First-principles data

Task: estimate the r2SCAN+rVV10 result for triclinic C10H14N2O4S (P-1, no. 2).
Answer: energy above hull 182 meV/atom, cohesive energy 4.66 eV/atom and density 1.45 g/cm³